| crystal | space group | theory | result |
|---|---|---|---|
| tetragonal Cu2NiSi | #123 | DFT-r2SCAN | unit cell volume 44.60 Å³; number of formula units Z 1 |
| Sc6O5 | C2/m | DFT-r2SCAN | unit cell volume (22 atoms) 266.0 Å³ |
| YTaAs | I4/mmm | r2SCAN+SOC | unit cell volume (12 atoms) 244.7 Å³ |
| hexagonal LaHg2 | #191 | vdW-DF-cx | unit cell volume (3 atoms) 75.63 Å³ |
| rhombohedral GdLaN2 | #166 | DFT-PBEsol | unit cell volume (hexagonal axes, 12 atoms) 197.6 Å³; volume per atom 16.47 Å³ |
| tetragonal Ti2TaNbC4 | #99 | DFT-r2SCAN | unit cell volume 85.70 Å³; number of atoms in the cell 8; volume per atom 10.71 Å³ |
| rhombohedral Hf3Zr9O4 | #155 | DFT-r2SCAN | unit cell volume (hexagonal axes, 48 atoms) 852.5 Å³; volume per atom 17.76 Å³ |
| orthorhombic AgAuGa2Se4 | #39 | DFT-r2SCAN | unit cell volume (32 atoms) 799.4 Å³ |
| tetragonal CsRbMg2P2 | #99 | DFT-PBEsol | unit cell volume (6 atoms) 163.8 Å³ |
| monoclinic Sr6PbSn2Se9 | #8 | r2SCAN+rVV10 | unit cell volume (36 atoms) 1072 Å³; volume per atom 29.79 Å³ |
| rhombohedral cesium hexafluoroiodate(V) (CsIF6) | #148 | DFT-PBE | unit cell volume (hexagonal axes, Z = 3) 521.0 Å³; volume per atom 21.71 Å³ |
| NiAs-type SnCu | #194 | SevenNet-0 (machine-learned potential) | unit cell volume 77.47 Å³; number of atoms in the cell 4 |
| tetragonal Ba2Pt3AgSn4 | #115 | AM05 | unit cell volume (Z = 1) 240.4 Å³; volume per atom 24.04 Å³ |
| tetragonal PbAl2ZrO6 | #123 | MACE-MPA-0 (machine-learned potential) | unit cell volume (10 atoms) 105.5 Å³ |
| rhombohedral CsNi3Sn5 | #166 | DFT-r2SCAN | unit cell volume (hexagonal axes, 27 atoms) 798.7 Å³; volume per atom 29.58 Å³ |
| tetragonal SrGa6 | #123 | DFT-PBEsol | unit cell volume (7 atoms) 144.9 Å³ |
| rhombohedral Rb3K2CuAs2 | #166 | DFT-r2SCAN | unit cell volume (hexagonal axes) 785.1 Å³; number of atoms in the cell 24; volume per atom 32.71 Å³ |
| cubic ZnLi | #221 | WC | unit cell volume (Z = 1) 28.46 Å³ |
| tetragonal BaMn4O8 | #87 | DFT-r2SCAN | unit cell volume (Z = 2) 283.7 Å³ |
| orthorhombic Ag3NbSe4 | #44 | PET-OMAD-S (machine-learned potential) | unit cell volume 819.5 Å³; number of atoms in the cell 32 |
| hexagonal lithium monoboride (LiB) | #194 | DFT-r2SCAN | unit cell volume (Z = 2) 43.20 Å³ |
| tetragonal silver perrhenate (AgReO4) | #84 | DFT-r2SCAN | unit cell volume 297.5 Å³; number of atoms in the cell 12 |
| triclinic Sr4Zn3HgAs4 | #1 | DFT-PBEsol | unit cell volume 303.7 Å³; number of formula units Z 1 |
| hexagonal NbCrGe | #189 | DFT-PBEsol | unit cell volume (9 atoms) 128.8 Å³ |
| rhombohedral copper gallium telluride (CuGaTe2) | #166 | DFT-r2SCAN | unit cell volume (hexagonal axes, Z = 3) 271.0 Å³ |
| orthorhombic Sr3In4Bi4 | #71 | r2SCAN+rVV10 | unit cell volume 727.8 Å³; number of formula units Z 2 |
| Hf2B | Pmn21 | DFT-r2SCAN | unit cell volume (Z = 4) 193.0 Å³ |
| monoclinic scandium aluminate (ScAlO3) | #11 | r2SCAN+D3(BJ)-ATM | unit cell volume 117.7 Å³; number of formula units Z 2 |
| orthorhombic Ga3PN2 | #36 | DFT-PBE | unit cell volume (24 atoms) 343.0 Å³; volume per atom 14.29 Å³ |
| GdFe2Co4Si2 | P4/mmm | DFT-r2SCAN | unit cell volume 121.3 Å³; number of atoms in the cell 9 |
| monoclinic In2Ga2Te2SeS | #8 | MACE-MPA-0+D3(BJ) (machine-learned potential) | unit cell volume 463.9 Å³; number of formula units Z 2; volume per atom 29.00 Å³ |
| antiperovskite Sc3InN | - | DFT (LDA) | unit cell volume 83.11 Å³; number of formula units Z 1 |